Calculations on Al2YbGe2 in P-3m1 with r2SCAN meta-GGA yield a unit cell volume (5 atoms) of 104.0 Å³. With DFT (PBE), we obtain for SiC in P-6m2 a unit cell volume (2 atoms) of 18.27 Å³. Calculations on Rb3AuCl2 in I4/mmm with r2SCAN meta-GGA yield a unit cell volume of 456.9 Å³ and a number of formula units Z of 2. With EAM (force field), we obtain for MoW3Ta2 in Amm2 a unit cell volume of 197.6 Å³ and a number of atoms in the cell of 12. With r2SCAN meta-GGA, we obtain for LaAlB2O6 in R-3 a unit cell volume (hexagonal axes, 30 atoms) of 316.2 Å³. With r2SCAN meta-GGA, we obtain for Sn2Ir2Ca2B in C2/m a unit cell volume (Z = 2) of 299.7 Å³ and a volume per atom of 21.41 Å³. With r²SCAN+D3, we obtain for RhBi2 in Fm-3m a unit cell volume of 293.4 Å³ and a number of formula units Z of 4. Calculations on Ir5ZnGa4 in P4/mmm with r2SCAN meta-GGA yield a unit cell volume of 137.5 Å³ and a number of formula units Z of 1. With r²SCAN+rVV10, we obtain for Si2Se in Cmcm a unit cell volume of 274.1 Å³ and a number of atoms in the cell of 12. With DFT (PBE), we obtain for Ti2VTaO8 in Immm a unit cell volume (Z = 2) of 262.6 Å³. Calculations on LaRh2GeSb in P4/nmm with r2SCAN meta-GGA yield a unit cell volume (Z = 2) of 201.6 Å³ and a volume per atom of 20.16 Å³. With SCAN, we obtain for Fe3CoB4 in Imm2 a unit cell volume (16 atoms) of 125.3 Å³. With r²SCAN+rVV10, we obtain for Rb2CuHS2 in P21/m a unit cell volume (Z = 2) of 329.2 Å³. Calculations on AgPt4 in I4/m with r²SCAN+D3(BJ) yield a unit cell volume of 153.5 Å³ and a number of formula units Z of 2. With rMS-RPBEl, we obtain for ZnAg4Sr in P-6m2 a unit cell volume of 128.1 Å³ and a number of formula units Z of 1. Calculations on Al4CoNd in Pmma with DFT (PBEsol) yield a unit cell volume (12 atoms) of 205.0 Å³. With N12, we obtain for HgCd4STe4 in R3m a unit cell volume (hexagonal axes) of 981.5 Å³, a number of formula units Z of 3 and a volume per atom of 32.72 Å³. With PBE+D3(BJ), we obtain for PbHgF6 in P4/mmm a unit cell volume (Z = 1) of 171.2 Å³. Calculations on Co3RhZr4 in P4/mmm with MACE-MPA-0 (machine-learned potential) yield a unit cell volume of 133.7 Å³, a number of atoms in the cell of 8 and a volume per atom of 16.72 Å³. With HSE06 hybrid DFT, we obtain for Zn2AsI in I-42d a unit cell volume of 447.5 Å³ and a number of atoms in the cell of 16. Calculations on InRbH4 in I-4m2 with PET-OMAD-S (machine-learned potential) yield a unit cell volume of 222.4 Å³ and a number of atoms in the cell of 12. With r²SCAN+rVV10, we obtain for Be3Te5 in P42/nnm a unit cell volume of 855.7 Å³ and a number of formula units Z of 4. Calculations on MoBi2O6 in Aea2 with DFT (PBEsol) yield a unit cell volume of 496.6 Å³ and a number of atoms in the cell of 36. With SevenNet-0 (machine-learned potential), we obtain for NbTaLi2O6 in R3 a unit cell volume (hexagonal axes) of 329.7 Å³ and a number of formula units Z of 3. With MACE-MPA-0+D3(BJ) (machine-learned potential), we obtain for Pb3ZnO4 in I4mm a unit cell volume of 298.5 Å³ and a number of formula units Z of 2. With N12, we obtain for Zn5Ni in R32 a unit cell volume (hexagonal axes, Z = 3) of 236.9 Å³ and a volume per atom of 13.16 Å³. Calculations on Pt3CaSi2 in C2/m with r2SCAN meta-GGA yield a unit cell volume of 417.1 Å³, a number of formula units Z of 4 and a volume per atom of 17.38 Å³. Calculations on Fe3LaBa2O9 in P-3m1 with PET-OMat-S (machine-learned potential) yield a unit cell volume of 190.0 Å³, a number of formula units Z of 1 and a volume per atom of 12.67 Å³. With r2SCAN meta-GGA, we obtain for AlGa2Co4Mn in P4/mmm a unit cell volume of 92.64 Å³ and a number of atoms in the cell of 8. Calculations on AgCu3Al6 in P3m1 with mBEEF yield a unit cell volume (10 atoms) of 151.8 Å³. Calculations on Mo4S5Se3 in Pm with PBE+D3(BJ) yield a unit cell volume of 217.9 Å³ and a number of atoms in the cell of 12. Calculations on SnPbTe2 in R-3m with r²SCAN+rVV10 yield a unit cell volume (hexagonal axes, Z = 3) of 395.6 Å³.